Computed values

crystal & symmetry & functional & result \\
\hline
Li3Ag2F4 & P-3m1 & r2SCAN & volume of the conventional unit cell (18 atoms) 184.3 Å³; volume per atom 10.24 Å³ \\
LuCoGe3 & I4mm & HISS & cell volume 166.9 Å³; number of atoms in the cell 10 \\
Ir7Ge3Si & P-6m2 & r2SCAN & volume of the unit cell (Z = 1) 167.8 Å³ \\
ZrTiNi4Te6 & Pm & r2SCAN+D3(BJ) & cell volume V 275.1 Å³; number of formula units Z 1; volume per atom 22.92 Å³ \\
Cu3TaTe2Se2 & Cmm2 & r2SCAN+rVV10 & unit cell volume (Z = 2) 383.0 Å³; volume per atom 23.94 Å³ \\
palladium(II) fluoride (PdF2) & Cmmm & r2SCAN & unit cell volume 288.9 Å³; number of formula units Z 6; volume per atom 16.05 Å³ \\
BC8 silicon & - & r2SCAN & volume of the conventional unit cell (16 atoms) 293.2 Å³ \\
K2NiF4-type potassium tetrafluorocobaltate(II) & - & r2SCAN & cell volume V (Z = 2) 214.2 Å³ \\